formula & space group & functional & result \\
\hline
InGaTe5 & I-4 & PBEsol & cell volume (Z = 2) 443.5 Å³; volume per atom 31.68 Å³ \\
Ir-Co-Ni compound IrCo2Ni & P3m1 & MACE-MPA-0 (machine-learned potential) & cell volume (4 atoms) 48.48 Å³ \\
MgPbSn2Te4 (magnesium lead tin telluride) & P2/m & r²SCAN+SOC & cell volume (Z = 1) 252.9 Å³ \\
ScYSe3 (scandium yttrium selenide) & P21/m & PBEsol & cell volume (Z = 2) 256.7 Å³; volume per atom 25.67 Å³ \\